GdScSb (gadolinium scandium antimonide) in P4/nmm, #129, 155Gd Mössbauer effect by r2SCAN+rVV10 => isomer shift against a source in SmPd3 (Gd) 0.52 mm/s, field gradient's asymmetry (Gd) 0.00